Simulation summary

Q: What does DFT (r2SCAN) give for Sr4HfO6 (space group R-3c)?
A: The Fröhlich α (electrons) is 5.58 and the ⟨ħω_LO⟩ is 60 meV.

Q: What does DFT (r2SCAN) give for β-SrNH?
A: The Fröhlich α (electrons) is 2.82, the electron polaron stabilization energy is 150 meV, the polaron mass for electrons is 1.3 m₀, the hole Fröhlich coupling constant is 3.34, the polaron binding energy Ep (holes) is 178 meV and the hole polaron effective mass is 2.2 m₀.

Q: What does DFT (r2SCAN) give for Al14 Ca12 O33 (space group I-4)?
A: The Fröhlich α (electrons) is 4.71, the electron polaron stabilization energy is 192 meV, the polaron mass for electrons is 1.8 m₀, the hole Fröhlich coupling constant is 48.3 and the ⟨ħω_LO⟩ is 38 meV.

Task: estimate the DFT (r2SCAN) result for La3InO6 (space group Cmc21).
Answer: Fröhlich α (electrons) 2.10, electron polaron stabilization energy 130 meV, polaron mass for electrons 0.87 m₀ and ⟨ħω_LO⟩ 60 meV

Q: What does r²SCAN+rVV10 and r²SCAN give for Ho1 I1 S1 (space group Pmmn)?
A: The Fröhlich α (electrons) is 2.07, the electron polaron stabilization energy is 57 meV, the polaron mass for electrons is 1.1 m₀ and the ⟨ħω_LO⟩ is 27 meV.

Task: estimate the DFT (r2SCAN) result for InAlO3 (space group P63/mmc).
Answer: Fröhlich α (electrons) 1.23, electron polaron stabilization energy 103 meV, polaron mass for electrons 0.37 m₀, hole Fröhlich coupling constant 3.14, polaron binding energy Ep (holes) 269 meV and ⟨ħω_LO⟩ 82 meV

Q: What does DFT (r2SCAN) give for Lu5Y3O12 (space group I212121)?
A: The Fröhlich α (electrons) is 1.78, the electron polaron stabilization energy is 129 meV, the polaron mass for electrons is 0.68 m₀, the hole Fröhlich coupling constant is 5.41, the polaron binding energy Ep (holes) is 416 meV and the ⟨ħω_LO⟩ is 71 meV.

Q: What does r²SCAN+rVV10 and r²SCAN give for Bi1 Cd1 I1 Se2 (space group C2/m)?
A: The Fröhlich α (electrons) is 1.28, the electron polaron stabilization energy is 21 meV, the polaron mass for electrons is 0.37 m₀, the hole Fröhlich coupling constant is 2.01, the polaron binding energy Ep (holes) is 33 meV and the hole polaron effective mass is 1.2 m₀.

Q: What does r²SCAN+rVV10 and r²SCAN give for In7AlAs8 (space group F-43m)?
A: The Fröhlich α (electrons) is 0.058, the electron polaron stabilization energy is 1.7 meV, the polaron mass for electrons is 0.030 m₀, the hole Fröhlich coupling constant is 0.228 and the polaron binding energy Ep (holes) is 6.8 meV.

Q: What does r²SCAN+rVV10 and r²SCAN give for C10H20CaN2O8S2 (space group P-1)?
A: The Fröhlich α (electrons) is 7.23, the hole Fröhlich coupling constant is 9.81 and the ⟨ħω_LO⟩ is 41 meV.

Task: estimate the DFT (r2SCAN) result for Al2 F2 K2 O3 (space group C2/m).
Answer: Fröhlich α (electrons) 4.69, electron polaron stabilization energy 189 meV, polaron mass for electrons 1.7 m₀, hole Fröhlich coupling constant 11.9 and ⟨ħω_LO⟩ 38 meV

Task: estimate the r²SCAN+rVV10 and r²SCAN result for Bi1 S3 Sb1 (space group Pnma).
Answer: Fröhlich α (electrons) 0.949, electron polaron stabilization energy 25 meV, polaron mass for electrons 0.38 m₀, hole Fröhlich coupling constant 2.14, polaron binding energy Ep (holes) 57 meV and hole polaron effective mass 2.6 m₀

Q: What does r²SCAN+rVV10 and r²SCAN give for Al1 Br4 Cu1 (space group P-42c)?
A: The Fröhlich α (electrons) is 1.20, the electron polaron stabilization energy is 29 meV, the polaron mass for electrons is 0.40 m₀, the hole Fröhlich coupling constant is 3.15, the polaron binding energy Ep (holes) is 79 meV and the hole polaron effective mass is 5.1 m₀.

Task: estimate the DFT (r2SCAN) result for dissakisite-(La) (CaLaMgAl2Si3O12(OH)).
Answer: Fröhlich α (electrons) 31.9, hole Fröhlich coupling constant 13.0 and ⟨ħω_LO⟩ 59 meV

Task: estimate the DFT (r2SCAN) result for La1 O6 Pd1 Sb1 (space group P312).
Answer: Fröhlich α (electrons) 3.50, electron polaron stabilization energy 177 meV, polaron mass for electrons 4.8 m₀ and ⟨ħω_LO⟩ 49 meV

Q: What does DFT (r2SCAN) give for Al3 Cs2 F12 Na1 (space group R-3m)?
A: The Fröhlich α (electrons) is 5.40, the electron polaron stabilization energy is 204 meV, the polaron mass for electrons is 2.4 m₀ and the ⟨ħω_LO⟩ is 35 meV.

Q: What does DFT (r2SCAN) give for ordered Mg0.25Zn0.75S (space group I-42m)?
A: The Fröhlich α (electrons) is 0.625, the electron polaron stabilization energy is 28 meV, the polaron mass for electrons is 0.25 m₀, the hole Fröhlich coupling constant is 1.27, the polaron binding energy Ep (holes) is 58 meV and the hole polaron effective mass is 1.3 m₀.

Q: What does DFT (r2SCAN) give for Nb2 O9 Sr4 (space group P63/m)?
A: The Fröhlich α (electrons) is 6.29 and the ⟨ħω_LO⟩ is 49 meV.